Simulation summary

* La2Cu6Al in P-3m1, no. 164: DFT (PBEsol) volume of the conventional unit cell 152.1 Å³, number of atoms in the cell 9
* GePN3 in Cc, no. 9: r2SCAN+rVV10 cell volume 237.2 Å³, number of formula units Z 4
* NaZnPuO5 in C2/c: r2SCAN meta-GGA cell volume 454.7 Å³, number of atoms in the cell 32
* Nb6CN2 in P-31m, no. 162: PET-OMat-S (machine-learned potential) volume of the conventional unit cell 125.7 Å³, number of atoms in the cell 9, volume per atom 13.96 Å³